* breyite (CaSiO3) [P-1]: the RPA on formation and cohesion (on r2SCAN's orbitals) RPA cohesive energy 5.98 eV per atom, RPA formation energy -3.30 eV per atom [experimental value: formation enthalpy = -1630 kJ/mol, or -3.379 eV/atom (wollastonite, 298 K, derived from reaction equilibria, phase equilibrium experiments)]
* SiAs₄S₈ [#216]: the RPA on formation and cohesion (on r2SCAN's orbitals) RPA cohesive energy 3.11 eV per atom, RPA formation energy -0.22 eV per atom
* Y₂PtAs₂ [#186]: the RPA on formation and cohesion (on r2SCAN's orbitals) RPA cohesive energy 5.42 eV per atom
* CaMg₂N₂ (calcium magnesium nitride) [#164]: the RPA on formation and cohesion (on r2SCAN's orbitals) RPA cohesive energy 3.72 eV per atom, RPA formation energy -0.95 eV per atom
* rutile-type iridium oxide: the RPA on formation and cohesion (on r2SCAN's orbitals) RPA cohesive energy 4.85 eV per atom, RPA formation energy -0.80 eV per atom [experimental value: cohesive energy = 4.6736 eV per atom (tetragonal, 0 K), formation enthalpy = -57.7 kcal/mol (TiO2 type, 298 K)]
* epsilon-tantalum nitride [#189]: the RPA on formation and cohesion (on r2SCAN's orbitals) RPA cohesive energy 7.67 eV per atom, RPA formation energy -1.253 eV per atom [experimental value: cohesive energy = 7.8 eV per atom (hexagonal, atomization enthalpy at 298 K, thermochemical cycle); TaN (hexagonal): formation enthalpy = -251 kJ/mol (298 K)]
* C15 HfCo2 [Fd-3m]: the RPA on formation and cohesion (on r2SCAN's orbitals) RPA cohesive energy 5.19 eV per atom